Computed values

1. KLiTaNbO6 [R3]: MACE-MPA-0 (machine-learned potential) volume of the conventional unit cell (hexagonal axes, 30 atoms) 395.7 Å³
2. Y3PdIn2Al3 [P-62m]: DFT (r2SCAN) volume of the conventional unit cell 197.3 Å³, number of atoms in the cell 9, volume per atom 21.92 Å³
3. orthorhombic Zr$_{4}$AsP [Imma]: DFT (r2SCAN) volume of the conventional unit cell 461.0 Å³, number of formula units Z 4
4. rhombohedral Li$_{2}$Ni$_{3}$F$_{8}$ [R$\bar{3}$m]: rev-vdW-DF2 volume of the conventional unit cell (hexagonal axes) 441.6 Å³, number of formula units Z 3
5. monoclinic Y$_{3}$NiTe [P2$_{1}$/m]: hybrid DFT (HSE06) volume of the conventional unit cell (10 atoms) 261.5 Å³, volume per atom 26.15 Å³
6. ZnFe2(SeO3)4 [Pc]: r2SCAN+U volume of the conventional unit cell 533.9 Å³, number of atoms in the cell 38
7. hexagonal Zr$_{2}$Al$_{3}$C$_{3}$Bi$_{2}$ [P6$_{3}$/mmc]: r2SCAN+rVV10 volume of the conventional unit cell (20 atoms) 334.6 Å³
8. Ba2PbO3 [P-1]: DFT (r2SCAN) volume of the conventional unit cell 269.0 Å³, number of atoms in the cell 12, volume per atom 22.42 Å³
9. LiAgH3 [R3c]: MACE-MPA-0 (machine-learned potential) volume of the conventional unit cell (hexagonal axes, Z = 6) 289.0 Å³
10. hexagonal TbDy [P$\bar{6}$m2]: DFT (r2SCAN) volume of the conventional unit cell (Z = 1) 64.72 Å³
11. orthorhombic In$_{2}$AlAsSb$_{2}$ [Imm2]: PET-OMAD-S+D3(BJ) (machine-learned potential) volume of the conventional unit cell (Z = 2) 351.2 Å³, volume per atom 29.27 Å³
12. rhombohedral InGa$_{3}$Al$_{3}$As$_{7}$ [R3m]: PET-MAD-S 1.6 (machine-learned potential) volume of the conventional unit cell (hexagonal axes, 42 atoms) 992.7 Å³
13. In5P2As2Sb [R3m]: hybrid DFT (HSE06) volume of the conventional unit cell (hexagonal axes) 857.3 Å³, number of formula units Z 3
14. rock salt YbP: SCAN volume of the conventional unit cell (Z = 4) 173.6 Å³
15. rhombohedral Sn$_{2}$Zn$_{3}$O$_{5}$ [R3m]: MACE-MPA-0 (machine-learned potential) volume of the conventional unit cell (hexagonal axes) 445.6 Å³, number of atoms in the cell 30
16. Cd2VTcO6 [P21/c]: r2SCAN+U volume of the conventional unit cell (20 atoms) 221.2 Å³